Calculated properties

B substituting for Si in pyrophyllite dehydroxylate (Al₂Si₄O₁₁) (most favourable growth environment for this defect, position 2i, (x, y, z) = (0.23, 0.51, 0.7)) was studied in r2SCAN+rVV10 with HSE06 band edges (remark: further charges may be stable), where its formation energy with the Fermi level at midgap equals 0.20 eV.
An O antisite on the F site in silver fluorosulfonate (space group P2₁, no. 4) (lattice site 2a (0.26 0.12 0.53), growth environment most favourable for its incorporation) was studied in r2SCAN with HSE06 band edges (remark: further charges may be stable), where its formation energy with the Fermi level at midgap equals -0.24 eV.
F substituting for O in YZnPO (space group R3̄m, no. 166) (growth conditions most conducive to defect formation) was studied in r2SCAN with HSE06 band edges, where its formation energy with the Fermi level at midgap equals 0.68 eV.
Re substituting for Mo in ordered W₀.₅Mo₀.₅Se₂ (space group P6̄m2, no. 187) (growth conditions most conducive to defect formation) was studied in r2SCAN+rVV10 with HSE06 band edges, where its formation energy with the Fermi level at midgap equals 0.74 eV.